ClSbSe [P21/m, #11] (constrained to the AsSeCl lattice) was studied in rVV10, where its mean nearest-neighbour distance equals 2.780 Å and its average nearest-neighbor distance at the 6-coordinate Sb site equals 2.823 Å.
A sheet of ZrVTe4 [P2/m] (2 layers) was studied in r2SCAN+D3(BJ), where its mean nearest-neighbour distance equals 2.785 Å, its vertical height h between the lowest and highest atoms equals 10.32 Å and its avg. interlayer spacing equals 6.708 Å.
Within r²SCAN, S6Sn5(010) [C2/m, #12] (film thickness 16.9 Å) is found to have a mean nearest-neighbour distance of 2.596 Å, a film thickness (nucleus to nucleus) of 15.15 Å and a shortest nearest-neighbor distance of 2.443 Å.
Co3Fe4Ni2Pt(110) [P4mm, #99] (film thickness 6.0 Å) was studied in GGA-PBEsol, where its mean nearest-neighbour distance equals 2.380 Å, its film thickness (nucleus to nucleus) equals 4.126 Å and its shortest nearest-neighbor distance equals 2.312 Å.
Within r²SCAN, Hf2Pt3(001) [I4/mmm, #139] (film thickness 21.8 Å) is found to have a mean nearest-neighbour distance of 2.762 Å, a film thickness (nucleus to nucleus) of 20.44 Å and a shortest nearest-neighbor distance of 2.732 Å.
Within GGA-PBEsol, a (100) film of InP (about 14 Å thick, with N for the outermost P) is found to have a mean nearest-neighbour distance of 2.377 Å, a vertical height h between the lowest and highest atoms of 10.22 Å and a shortest interatomic distance between a substituted site and the remainder of the film of 2.060 Å.
Al4AuCa2Pt5 [Cmmm, #65] (+1.5% [001] uniaxial strain, lateral dimensions fixed) was studied in GGA-PBEsol, where its mean nearest-neighbour distance equals 2.657 Å, its minimum first-shell coordination distance d_min of Au equals 2.619 Å and its distance from Au to its farthest first-shell neighbor equals 2.791 Å.
ThCr2Si2-type Fe2Ge2Tb(100) (film thickness 4.0 Å) was studied in GGA-PBEsol, where its mean nearest-neighbour distance equals 2.415 Å, its film thickness (nucleus to nucleus) equals 2.902 Å and its shortest nearest-neighbor distance equals 2.357 Å.
HfLaN3Nb(100) [P21/m, #11] (film thickness 5.6 Å) was studied in r²SCAN, where its mean nearest-neighbour distance equals 2.151 Å, its film thickness (nucleus to nucleus) equals 4.081 Å and its shortest nearest-neighbor distance equals 2.044 Å.
Within r²SCAN, AlPt4Sc2Si(010) [Amm2, #38] (film thickness 7.1 Å) is found to have a mean nearest-neighbour distance of 2.520 Å, a film thickness (nucleus to nucleus) of 5.852 Å and a shortest nearest-neighbor distance of 2.383 Å.
A (10-10)-oriented film of O6Ti2W (thickness: approx. 13 Å, indexing: ordered cell, substitution: V for outermost Ti) was studied in GGA-PBEsol, where its mean nearest-neighbour distance equals 1.915 Å, its vertical height h between the lowest and highest atoms equals 11.23 Å and its shortest interatomic distance between a substituted site and the remainder of the film equals 1.881 Å.
Within r²SCAN, Ag3BiCd2O6(010) [C2/m, #12] (film thickness 5.1 Å) is found to have a mean nearest-neighbour distance of 2.092 Å, a film thickness (nucleus to nucleus) of 3.163 Å and a shortest nearest-neighbor distance of 2.014 Å.
Within r²SCAN, Cu (copper) ((110) in-plane biaxial strain of +1.5%, no out-of-plane cell relaxation) is found to have a mean nearest-neighbour distance of 2.528 Å, a minimum first-shell coordination distance d_min of Cu of 2.528 Å and a distance from Cu to its farthest first-shell neighbor of 2.566 Å.
Within HSE, zinc-blende boron phosphide [F-43m, #216] (-2.4% [001] uniaxial strain, lateral dimensions fixed) is found to have a mean nearest-neighbour distance of 1.943 Å, a minimum first-shell coordination distance d_min of P of 1.943 Å and a distance from P to its farthest first-shell neighbor of 1.943 Å.
Within r²SCAN, ordered In0.5Al0.5P0.5Sb0.5 [P3m1, #156] (constrained to the InAlAsSb lattice) is found to have a mean nearest-neighbour distance of 2.535 Å and an average nearest-neighbor distance at the 4-coordinate P site of 2.584 Å.
Within r²SCAN, ordered Cd0.25Zn0.75S [P-4m2, #115] (constrained to the CdZn3Se4 lattice) is found to have a mean nearest-neighbour distance of 2.483 Å and an average nearest-neighbor distance at the 4-coordinate S site of 2.505 Å.
LaCoC2 [P4/nmm] (on the lattice of ScCoC2) was studied in r²SCAN, where its mean nearest-neighbour distance equals 1.777 Å and its average nearest-neighbor distance at the 5-coordinate La site equals 2.387 Å.
Within GGA-PBEsol, a (110)-oriented film of Au3Hf2 (about 7 Å thick, with silver in place of the outermost gold) is found to have a mean nearest-neighbour distance of 2.813 Å, a vertical height h between the lowest and highest atoms of 5.187 Å and a shortest interatomic distance between a substituted site and the remainder of the film of 2.901 Å.
Within r²SCAN, the (100) surface of Ti3Sn [I4/mmm] (4.0 Å film) is found to have a mean nearest-neighbour distance of 2.768 Å, a film thickness (nucleus to nucleus) of 2.230 Å and a shortest nearest-neighbor distance of 2.711 Å.
Within r²SCAN, the (110) surface of La3Pd [Cmcm] (7.3 Å film) is found to have a mean nearest-neighbour distance of 2.933 Å, a film thickness (nucleus to nucleus) of 6.396 Å and a shortest nearest-neighbor distance of 2.882 Å.
CoPtCu5 [Cm] (+2% biaxial strain in the (001) plane, other dimensions held) was studied in GGA-PBEsol, where its mean nearest-neighbour distance equals 2.511 Å, its minimum first-shell coordination distance d_min of Pt equals 2.551 Å and its distance from Pt to its farthest first-shell neighbor equals 2.663 Å.
CdGaSe2Te2Tl [C2, #5] (constrained to the CdInGaSe2Te2 lattice) was studied in r²SCAN, where its mean nearest-neighbour distance equals 2.555 Å and its average nearest-neighbor distance at the 4-coordinate Tl site equals 2.775 Å.
Within GGA-PBEsol, a (100)-oriented film of AgMgRbTe2 (about 9 Å thick, with sulfur in place of the outermost tellurium) is found to have a mean nearest-neighbour distance of 2.852 Å, a vertical height h between the lowest and highest atoms of 9.204 Å and a shortest interatomic distance between a substituted site and the remainder of the film of 2.450 Å.
Sr2PtCu [P63/mmc] (+3% biaxial strain in the (0001) plane, other dimensions held) was studied in r²SCAN, where its mean nearest-neighbour distance equals 2.899 Å, its minimum first-shell coordination distance d_min of Pt equals 2.595 Å and its distance from Pt to its farthest first-shell neighbor equals 2.595 Å.